Simulation summary

MoRu (Pmma); optB88-vdW; conventional cell volume 59.29 Å³; number of formula units Z 2
Cd1 O4 Pb1 Zn1 (P2/m); GGA-PBEsol; unit cell volume 179.6 Å³; number of formula units Z 2
Cl8 Cu1 Mn3 (C2/m); r²SCAN+rVV10; unit cell volume (24 atoms) 523.9 Å³; volume per atom 21.83 Å³
InAuS3 (Cc); GGA-PBEsol; unit cell volume 463.9 Å³; number of formula units Z 4; volume per atom 23.20 Å³